{"formula": "Mn2RuPd7Pt2", "sg": "Cmmm", "xc": "r2SCAN", "max. atomic moment [μ_B]": 4.17, "spontaneous magnetization [T]": 0.90, "magnitude of the spin polarisation of the Fermi-level density of states [%]": 39, "energy of the lowest non-ferromagnetic order relative to the ferromagnetic state [meV per magnetic atom]": 27}
{"formula": "Li₂YBiI₆", "sg": "P2₁/m, no. 11", "xc": "r2SCAN+D4", "density ρ [g/cm^3]": 4.62}
{"formula": "Rb₂Pt₃Nb₂O₁₂", "sg": "C2/m, no. 12", "xc": "r2SCAN+rVV10", "mean atomic volume [Å³/atom]": 16.6}
{"formula": "SnTe (tin telluride)", "sg": "R-3m, no. 166", "case": "using the GeTe cell parameters", "xc": "r2SCAN", "remark": "doubtful", "average DOS within approximately ±0.2 eV of the Fermi level [states/eV per atom]": 0.140}